Computed values

NbNi2 (space group P6/mmm, No. 191) was studied in DFT-LDA, where its cell volume equals 36.95 Å³, its number of formula units Z equals 1 and its volume per atom equals 12.32 Å³.
Within r2SCAN meta-GGA, CrGeTe3 (space group R-3) is found to have a cell volume (hexagonal axes, Z = 6) of 895.5 Å³.
BaPbW2O8 (space group I-4) was studied in rSCAN, where its cell volume (Z = 2) equals 377.2 Å³.
CrPbSTe (space group R3m, No. 160) was studied in r2SCAN meta-GGA (remark: not the ground state), where its cell volume (hexagonal axes) equals 289.9 Å³, its number of formula units Z equals 3 and its volume per atom equals 24.16 Å³.
GaVO4 (space group Cmcm) was studied in r²SCAN+U, where its cell volume equals 275.0 Å³, its number of formula units Z equals 4 and its volume per atom equals 11.46 Å³.
Ba16InAl31O64 (space group P1, No. 1) was studied in r2SCAN meta-GGA, where its cell volume equals 1677 Å³ and its number of formula units Z equals 1.
Within DFT (PBEsol), ScB2N3 (space group C2/m, No. 12) is found to have a cell volume (24 atoms) of 211.4 Å³ and a volume per atom of 8.809 Å³.
Within r2SCAN meta-GGA, TiMoCN (space group P31m) is found to have a cell volume (Z = 3) of 129.9 Å³.
Fe3Co3Pt2Ni2 (space group P4mm) was studied in DFT (PBEsol), where its cell volume equals 117.2 Å³ and its number of atoms in the cell equals 10.
Within MACE-MPA-0 (machine-learned potential), PtCuAl (space group Fmmm, No. 69) is found to have a cell volume of 387.4 Å³ and a number of formula units Z of 8.
RbGaP (space group C2/m) was studied in DFT (PBEsol), where its cell volume equals 297.6 Å³ and its number of formula units Z equals 4.
Ba2ZrGeO6 (space group P4/mmm, No. 123) was studied in HSE06 hybrid DFT, where its cell volume equals 132.2 Å³, its number of formula units Z equals 1 and its volume per atom equals 13.22 Å³.